Within r2SCAN, ZrCuSiAs (P4/nmm) is found to have a bulk modulus K of 133 GPa.